First-principles data

RbBiCr$_{4}$O$_{14}$ in #14, electron trapped by its own lattice distortion by r²SCAN => trapping energy 0.63 eV, level position below the CBM 1.36 eV, energy cost of the lattice distortion 0.73 eV, migration barrier 0.24 eV
Ag$_{2}$InAlO$_{4}$ in #164, hole self-trapping by r²SCAN (remark: no self-trapped carrier was found) => trapping energy 0.00 eV
CuBSeS in #9, electron trapped by its own lattice distortion by r²SCAN (remark: no self-trapped carrier was found) => trapping energy 0.00 eV
Cu$_{2}$ScGaO$_{4}$ in #164, electron trapped by its own lattice distortion by r²SCAN (remark: no self-trapped carrier was found) => trapping energy 0.00 eV
ZnAs$_{2}$O$_{4}$ (zinc metaarsenite) in #14, hole self-trapping by r2SCAN+rVV10 => trapping energy 0.39 eV, level energy relative to the VBM (E − E$_{VBM}$) 1.35 eV, energy cost of the lattice distortion 0.96 eV, migration barrier 0.20 eV
C$_{12}$H$_{12}$CaN$_{2}$O$_{8}$ in #14, electron trapped by its own lattice distortion by r2SCAN+rVV10 => trapping energy 0.36 eV, level position below the CBM 0.93 eV, energy cost of the lattice distortion 0.57 eV, migration barrier 0.36 eV
CdZnSe$_{2}$ in #122, hole self-trapping by r2SCAN+rVV10 (remark: no self-trapped carrier was found) => trapping energy 0.00 eV
Sr$_{2}$MgGe$_{2}$O$_{7}$ melilite, electron trapped by its own lattice distortion by r²SCAN => trapping energy 0.29 eV, level position below the CBM 2.46 eV, energy cost of the lattice distortion 2.17 eV